Calculated properties

Calculations on ScHCl [R-3m] with r²SCAN yield a unit cell volume (hexagonal axes) of 287.3 Å³ and a number of formula units Z of 6.